{"formula": "SnGe3", "sg": "P-4m2", "xc": "r²SCAN-L", "calculated band gap [eV]": 0.00}
{"formula": "TiBr2", "sg": "C2/m", "case": "sheet, 4L", "xc": "CHGNet 0.3.0+D3(BJ) (machine-learned potential)", "energy of cleavage [J/m²]": 0.38}
{"formula": "Y6Si2SbTe3", "sg": "C2/m", "xc": "r²SCAN+rVV10", "stiffness coefficient c46 [GPa]": -7.9}
{"formula": "AlAs1−xSbx (x = 0.25)/AlAs heterojunction, pseudomorphic on GaAs(001)", "xc": "HSE06 + SOC", "barrier height for electrons going from AlAs0.75Sb0.25 to AlAs [eV]": 0.053, "barrier height for holes going from AlAs0.75Sb0.25 to AlAs [eV]": 0.512, "calculated bandgap of AlAs0.75Sb0.25 [eV]": 1.406, "calculated bandgap of AlAs [eV]": 1.971}
{"formula": "MnBPO4(OH)2", "sg": "P3121", "xc": "r²SCAN+U", "3p-projected electron count per P site in the occupied bands": 1.1, "occupied P 3p band center relative to the valence band maximum [eV]": -6.43, "2p-projected electron count per O site in the occupied bands": 5.0, "occupied O 2p band center relative to the valence band maximum [eV]": -4.26}
{"formula": "Au3Ag5Si2", "sg": "Cmcm", "xc": "r2SCAN", "net spin moment [μ_B/atom]": 0.00}
{"formula": "EuSrGeSe4", "sg": "Ama2", "xc": "r²SCAN+rVV10", "first-neighbor distance r(Ge–Se) [angstrom]": 2.37, "first-neighbor distance r(Eu–Se) [angstrom]": 2.94, "first-neighbor distance r(Sr–Se) [angstrom]": 3.03}
{"formula": "CuInSiS4", "sg": "I-4", "case": "S vacancy", "xc": "DD-RSH-CAM", "(0/+2) charge transition level above the VBM [eV]": 0.99, "(0/+2) charge transition level below the CBM [eV]": 2.40, "acceptor ionization energy (-1/0) [eV]": 3.14, "(-1/0) charge transition level below the CBM [eV]": 0.25, "(-2/-1) charge transition level above the VBM [eV]": 3.36, "(-2/-1) charge transition level below the CBM [eV]": 0.03}
{"formula": "CrAuTe2", "sg": "R-3m", "xc": "r²SCAN+rVV10", "E_form [eV per atom]": -0.22}
{"formula": "RbIBr4", "sg": "C2/c", "xc": "r²SCAN+rVV10", "principal component of the electric field gradient at the rubidium site [×10²¹ V/m²]": 2.01, "η of the EFG at Rb": 0.78, "absolute value of eQV_zz/h at the rubidium nucleus [MHz]": 6.49, "highest pure quadrupole resonance frequency of rubidium [MHz]": 3.56, "principal component of the electric field gradient at the iodine site [×10²¹ V/m²]": -156, "η of the EFG at I": 0.01}
{"formula": "Tl5Ni2Sc4", "sg": "P2/m", "xc": "r2SCAN", "atomic volume [Å^3/atom]": 21.1}
{"formula": "LaCN2F", "sg": "Cmcm", "xc": "r2SCAN", "modulus of rigidity [GPa]": 41, "E [GPa]": 110}